Simulation summary

[r²SCAN+U] HgNiF6 (R-3, no. 148): ab-plane hole mass = 4.5 m₀, mh* (∥ c) = 7.5 m₀
[PBEsol] BaZrCu (P4/nmm, no. 129): resistivity ρ at 300 K = 98.3 uOhm cm
[r2SCAN] MgZnTi2O6 (R3, no. 146), 600 K: phonon frequency below which 50% of the heat is carried = 73 cm^-1, phonon frequency below which 90% of the heat is carried = 296 cm^-1
[r²SCAN+U] Ca2CuNi2V3O12 (P21/c, no. 14): modulus of rigidity (G) = 43 GPa, E-modulus = 113 GPa
[r²SCAN+rVV10] C8H10Cl2O2Ru (P-1, no. 2): n-type DOS effective mass = 4.8 m₀, effective conduction band density of states (300 K) = 2.7e+20 cm⁻³, energy separation between the two lowest conduction bands = 0.16 eV, effective mass (holes) = 5.4 m₀, DOS effective mass m*_DOS (holes) = 4.7 m₀, VB effective density of states at room temperature = 2.5e+20 cm⁻³
[r²SCAN and r²SCAN+rVV10] rhombohedral perovskite cesium germanium triiodide: high-frequency relative permittivity = 6.81, ionic dielectric constant ε_ion = 10.2, real part of the refractive index = 2.61, optical anisotropy Δn = 0.021, below-gap reflectance = 0.199, clamped-ion polarisability = 33.1 Å³ per formula unit
[r²SCAN+rVV10] La6BiSe4 (Cmcm, no. 63): atomic volume = 30.5 Å3/atom
[LDA] (0 0 1)-oriented scheelite-type calcium molybdate surface, t_film = 5.7 Å: valence band maximum below the vacuum level = 7.60 eV
[r²SCAN+U] PuNbO6 (R-3): E above hull = 240 meV/atom, density = 6.29 g/cc
[r²SCAN+rVV10] amorphous hafnium zirconium lanthanum oxide (Zr/(Hf+Zr+La) = 0.36, La/(Hf+Zr+La) = 0.25) (remark: a learned potential made the glass; this method failed its lab check; its conductivities tend to be low): thermal conductivity at room temperature from Allen-Feldman theory = 0.846 W/mK, thermal diffusivity coefficient at room temperature = 0.349 mm²/s
[r2SCAN] EuAg4In8 (I4/mmm, no. 139): modulus of rigidity (G) = 18.7 GPa, E-modulus = 50.9 GPa, Poisson ratio (ν) = 0.36, density = 8.44 g/cc, bulk modulus (K) = 60.2 GPa, elastic anisotropy (universal index) = 0.11
[r2SCAN] C4H8N10O6 (P-1, no. 2): r²SCAN bandgap excluding SOC = 2.42 eV